Simulation summary

Task: estimate the DFT (r2SCAN) result for largely disordered Ca3Lu on amorphous ZrO2 with 7 O/nm² between them (remark: a learned potential made the glass).
Answer: workfunction of the detached gate metal 3.258 eV